PBE run on PtPdGeSi [Pmn21] finished: unit-cell volume (8 atoms) = 127.6 Å³, volume per atom = 15.95 Å³
PET-OMat-S (machine-learned potential) run on tetragonal Al3 Mn4 [I4/mmm, tetragonal] finished: unit-cell volume (14 atoms) = 168.5 Å³
optB88-vdW run on trigonal Ag1 Cu1 Ir1 Rh1 [P3m1, trigonal] finished: unit-cell volume (Z = 1) = 58.65 Å³
PET-OMat-S (machine-learned potential) run on cubic Cu4 Mg1 Sc1 [F-43m, cubic] finished: unit-cell volume (Z = 4) = 350.6 Å³, volume per atom = 14.61 Å³
r2SCAN+U run on trigonal Mo1 O6 Ta1 Ti1 [P-31m, trigonal] finished: unit-cell volume (18 atoms) = 201.4 Å³
r2SCAN run on tetragonal Sb3 Sn1 [I4/mmm, tetragonal] finished: unit-cell volume (8 atoms) = 233.1 Å³
PET-OMAD-S (machine-learned potential) run on Tl2ZrCl4IBr [Cm] finished: unit-cell volume (Z = 2) = 548.9 Å³
PBEsol run on monoclinic Al4 Au1 Ni1 Sr2 [Pm, monoclinic] finished: unit-cell volume = 171.6 Å³, number of formula units Z = 1, volume per atom = 21.45 Å³
r2SCAN run on orthorhombic Co2 Pd3 Pt3 [Fmmm, orthorhombic] (remark: not the ground state) finished: unit-cell volume (32 atoms) = 458.0 Å³
r2SCAN+rVV10 run on orthorhombic Te3 V1 [Cmcm, orthorhombic] finished: unit-cell volume = 403.5 Å³, number of formula units Z = 4, volume per atom = 25.22 Å³
r2SCAN+rVV10 run on rhombohedral O2 Rb1 Sm1 [R-3m, rhombohedral] finished: unit-cell volume (hexagonal axes, 12 atoms) = 215.8 Å³
MACE-MPA-0 (machine-learned potential) run on orthorhombic Pb2 S3 Zn1 [Immm, orthorhombic] finished: unit-cell volume = 281.7 Å³, number of atoms in the cell = 12
r2SCAN+rVV10 run on tetragonal Ag1 Fr5 O2 Se1 [P4/mmm, tetragonal] finished: unit-cell volume = 350.3 Å³, number of formula units Z = 1
r2SCAN run on orthorhombic Cs1 In1 Te4 Zn2 [Ama2, orthorhombic] finished: unit-cell volume (32 atoms) = 1183 Å³
PET-OMAD-S (machine-learned potential) run on rhombohedral Cd3 S3 Se1 Zn1 [R3m, rhombohedral] finished: unit-cell volume (hexagonal axes, 24 atoms) = 576.9 Å³
r2SCAN+rVV10 run on orthorhombic Al4 As2 S3 [Cmc2_1, orthorhombic] finished: unit-cell volume (Z = 8) = 1611 Å³, volume per atom = 22.38 Å³
MEAM (force field) run on tetragonal Fe2 Mn1 Ni1 [P4mm, tetragonal] finished: unit-cell volume = 47.07 Å³, number of atoms in the cell = 4
GFN1-xTB (tight binding) run on trigonal ordered Si0.125Ge0.875 [P3m1, trigonal] finished: unit-cell volume = 192.2 Å³, number of atoms in the cell = 8
r2SCAN+D3(BJ) run on monoclinic Br10 Hf3 I2 Ti1 [Cm, monoclinic] finished: unit-cell volume = 1024 Å³, number of atoms in the cell = 32
PET-OMat-S (machine-learned potential) run on B33 NiTi finished: unit-cell volume = 109.8 Å³, number of atoms in the cell = 8
Stillinger-Weber (force field) run on rhombohedral ordered Hg0.5Cd0.5Se [R3m, rhombohedral] finished: unit-cell volume (hexagonal axes, 24 atoms) = 670.0 Å³
r2SCAN+D3(BJ) run on monoclinic Sb2Te3 (antimony telluride) [C2/c, monoclinic] finished: unit-cell volume (Z = 4) = 625.7 Å³
PBEsol run on monoclinic Ca1 N4 Sb4 Sr3 [Cm, monoclinic] finished: unit-cell volume = 540.9 Å³, number of formula units Z = 2
r2SCAN run on tetragonal H4 Ni1 Tl2 [I4/mmm, tetragonal] finished: unit-cell volume = 200.3 Å³, number of atoms in the cell = 14